1. K4Na2PBi [No. 187]: r2SCAN lowest optical-branch frequency at the BZ center (negative for an imaginary mode) 48.04 cm-1
2. Ac2O2S [P-3m1]: HSE06 calculated bandgap energy 4.12 eV
3. C11H9F2N5OS [No. 2]: HSE06 calculated bandgap energy 2.57 eV
4. Ag2GaAlSe4 [I-4], Ag vacancy, site 2c at 0 0.5 0.25: HSE06 charge-state transition level (0/-) referenced to the VBM 0.08 eV, charge-state transition level (0/-) under the CBM 1.80 eV
5. In2SnAs3 [No. 44]: r2SCAN+rVV10 CIELAB lightness 67, CIELAB a* -3, CIELAB b* 0.00, C* value in CIELAB color space 3
6. Na6Ca3U2O12 [No. 5]: r2SCAN mean atomic volume 14.2 A^3/atom
7. MgAg2SiSe4 [I-42m]: PET-MAD-S 1.6 (machine-learned potential) bulk modulus B 52 GPa
8. α-MoGe2(100)/X1-La2SiO5(010): r2SCAN+rVV10 minimum atom–atom distance between film and substrate 1.92 angstrom, potential step due to the interface dipole 1.39 eV
9. BaAgBiTe3 [No. 11]: r2SCAN+rVV10 dE_g/dP 45.5 meV/GPa, calculated dE_g/d ln V -1.52 eV, calculated dE_g^dir/d ln V -2.08 eV, bulk modulus 33.4 GPa
10. pseudobrookite Sc2TiO5: r2SCAN elastic constant C44 73.1 GPa, elastic constant C55 94.6 GPa, elastic constant C66 31.0 GPa
11. α-TiNI [No. 59]: r2SCAN+rVV10 average Bader charge of Ti 1.99 e, average Bader charge of N -1.52 e, average Bader charge of I -0.48 e
12. C12H11N5O [No. 4]: r2SCAN+rVV10 elastic constant C46 2.9 GPa